Simulation summary

NaYb(CO₃)₂ (Pmc2₁) by r²SCAN shifted to the HSE06 gap => photon energy hν at the 1 per micron onset of direct absorption 3.25 eV, theoretical onset energy in excess of the band gap Eg 0.00 eV, photon energy hν at the 10 per micron onset of direct absorption 3.33 eV, direct-transition absorption coefficient α(589 nm) 0.00 per μm, ideal solar cell efficiency for a 0.5 μm thick absorber with direct absorption only 2.5 %